Simulation summary

Calculations on tetragonal GaRhCoMo in P4/mmm ((2+2) SL) with r2SCAN yield a magnetic moment of 0.29 μB/atom.
Calculations on orthorhombic CuPtRuTi in Pmmm with PBEsol yield a lowest optical phonon at the zone centre (negative if imaginary) of 136.2 cm⁻¹, an electron-phonon coupling constant λ of 0.502 and an electrons' mean free path at 300 K of 3.603 nm.
Calculations on orthorhombic Li2KAs in Pmmn with r2SCAN yield a formation energy of -0.72 eV/atom.
With r2SCAN, we obtain for cubic Fe6MgY12 in Im-3 a mean Bader charge (Y) of 1.09 e, a mean Bader charge (Mg) of -1.62 e and a mean Bader charge (Fe) of -1.79 e.
With r2SCAN, we obtain for a spinel V2ZnO4(210) slab a surface energy of 1.69 J/m2.
With r2SCAN, we obtain for trigonal ZrBaTeO6 in P-31c (calculated at 300 K) a frequency below which heat is carried in 100 nm grains (50%) of 64 cm-1 and a frequency below which heat is carried in 100 nm grains (90%) of 253 cm-1.
Calculations on La2Zn4InAl3 in P-4m2 with r2SCAN yield a states at the Fermi level per eV per atom of its element (La 5d) of 0.61, a states at the Fermi level per eV per atom of its element (La 4f) of 0.072, a states at the Fermi level per eV per atom of its element (Zn 3d) of 0.010, a states at the Fermi level per eV per atom of its element (In 5s) of 0.027, a states at the Fermi level per eV per atom of its element (In 5p) of 0.23 and a states at the Fermi level per eV per atom of its element (Al 3p) of 0.27.
With r2SCAN, we obtain for triclinic TaY3O7 in P-1 a gap slope with pressure of -4.6 meV/GPa, a calculated gap slope with log volume of 0.75 eV, a calculated least direct gap slope with log volume of 0.51 eV and a hydrostatic bulk modulus of 163 GPa.
With r²SCAN shifted to the HSE06 gap, we obtain for monoclinic YSbO4 in P21/c a refractive index at 589 nm (at 26° from a) of 1.94, a refractive index at 589 nm (at 35° from c) of 1.98 and a refractive index at 589 nm (along b) of 1.99.
With PBEsol, we obtain for monoclinic KCs2HS2O8 in C2/m (lattice fixed to that of Cs2KHSe2O8) (remark: doubtful) a hole mass (harmonic mean over directions) of 7.384 m_e.
Calculations on cubic AlFe10B3 in Fm-3m with r2SCAN yield a states at the Fermi level of 0.44 per eV per atom.
Calculations on an orthorhombic Ni6GeB2(112) slab in Immm (NSP calculation) with r2SCAN yield a surface energy of 2.02 J/m2.